Computed values

When CsVBr₃ [P6₃/mmc] is calculated with GGA-PBE, the unit cell volume (Z = 2) is 332.1 Å³.
When Ag₄InSnSb₂ [Pmm2] is calculated with GGA-PBEsol, the unit cell volume is 174.2 Å³ and the number of atoms in the cell is 8.
When Li₃FeIn₂O₆ [C2/m] is calculated with HSE, the unit cell volume (24 atoms) is 247.7 Å³ and the volume per atom is 10.32 Å³.
We ran PET-OMat-S (machine-learned potential) on NbCo₂ [Fd3̄m] and found that its unit cell volume is 303.5 Å³ and its number of formula units Z is 8.
We ran vdW-DF3-opt2 on YSn₂ [Cmcm] and found that its unit cell volume (12 atoms) is 309.8 Å³.
We ran PBEsol+D3(BJ) on BaAgP [P6₃/mmc] and found that its unit cell volume (6 atoms) is 144.2 Å³.
We ran EAM (force field) on CoNiCu2Al6 [P3m1] and found that its unit cell volume is 158.0 Å³ and its number of atoms in the cell is 10.
We ran HSE on ordered ZnSe₀.₂S₀.₈ [I4̄] and found that its unit cell volume (20 atoms) is 411.2 Å³.
When ordered ZnS₀.₂₅Se₀.₂₅Te₀.₅ [Cm] is calculated with GGA-PBEsol, the unit cell volume (16 atoms) is 389.0 Å³.
When Sc₃Ni₅Cu₇Cd₃ [P3m1] is calculated with r²SCAN, the unit cell volume (18 atoms) is 248.6 Å³.
When Fe₂SiO₅ [I4₁/amd] is calculated with r2SCAN+U, the unit cell volume (Z = 4) is 361.3 Å³ and the volume per atom is 11.29 Å³.
We ran r²SCAN on Cu₂CdSiS₄ [Pc] and found that its unit cell volume is 306.7 Å³, its number of formula units Z is 2 and its volume per atom is 19.17 Å³.
When TiMoGeSi₃ [P4mm] is calculated with r²SCAN, the unit cell volume (Z = 1) is 84.72 Å³ and the volume per atom is 14.12 Å³.
We ran GGA-PBEsol on CsAlS₂ [R3̄m] and found that its unit cell volume (hexagonal axes, Z = 3) is 270.9 Å³.
When Sr3PbO4 [Pm-3m] is calculated with HSE, the unit cell volume is 137.8 Å³ and the number of atoms in the cell is 8.
When NiAs-type NiS is calculated with SevenNet-l3i5 (machine-learned potential), the unit cell volume is 53.22 Å³ and the number of atoms in the cell is 4.